Computed values

At the DFT-PBE level, Y₂NiIn₈ (P4/mmm, No. 123) shows a total magnetic moment of 0.00 μB per formula unit. At the DFT (r2SCAN) level, Zr₃InN (Pm-3m, No. 221) shows a net magnetic moment of 0.00 μB per formula unit. According to DFT (r2SCAN), WReAl (P4/nmm, No. 129) has a net magnetic moment of 0.00 μB/formula unit. According to DFT (r2SCAN), BaCdOS (P6₃mc, No. 186) has a total spin moment per formula unit of 0.00 μB. At the DFT (r2SCAN) level, BaPt₅In₂ (P-3m1, No. 164) shows a net moment per formula unit of 0.00 μB. At the DFT (r2SCAN) level, SrPdNi4 (P-6m2) (remark: another spin order may be lower) shows a net magnetisation of 2.50 μB per formula unit. According to DFT (r2SCAN), Hf₆Cu₈Be₁₅ (Fm-3m, No. 225) has a magnetic moment per formula unit of 0.00 μB. According to DFT (r2SCAN), ScVAl (Imma, No. 74) has a total magnetic moment of 0.00 μB/formula unit. At the DFT (r2SCAN) level, MnBe₈Si₇As₁₂P₄ (P1, No. 1) (remark: the magnetic order is undecided) shows a net magnetisation per formula unit of 3.00 μ_B. According to r2SCAN+rVV10, K₂AcNpSe₄ (P2/m, No. 10) has a magnetic moment per formula unit of 0.00 μB. At the DFT (r2SCAN) level, P₂TeO₄F₆ (Fdd2, No. 43) shows a magnetic moment of 0.00 μB per formula unit. At the DFT (r2SCAN) level, BaZrN₂ (P4/nmm, No. 129) shows a magnetic moment of 0.00 μB per formula unit.